With the DFT code (rVV10), we obtain for Cu on B in CHA-type silica with 3 Ge a binding energy of N2 of 71.4 kJ/mol, a binding energy of CO2 of 43.4 kJ/mol, a density of 1.91 g/cm^3 and a pore limiting diameter of 3.2 Å.